First-principles data

compound	symmetry	functional	N(EF) [per eV per atom]
Mg2GaAs	Cm	r²SCAN	0.097
Y4NiGa	P2_1/m	r²SCAN	0.78
Sr2MnPd3As4	P-4m2	r²SCAN	0.31
SrPd6Ag6	Immm	r²SCAN	0.33
YMgPdAu	F-43m	r²SCAN	0.57
Ta3RuPt2	Pmma	r²SCAN	0.85
LaTiTe3	C2/m	r2SCAN+rVV10	0.23
Rh3IrCu	P-1	r²SCAN	1.09
Ni5Cu3	Cmmm	r²SCAN	0.77
AgZn4Ga5	C2/m	r²SCAN	0.30
Li2TaVSe4	P-6m2	r²SCAN	0.16
SrPtN	P4/mmm	r²SCAN	0.31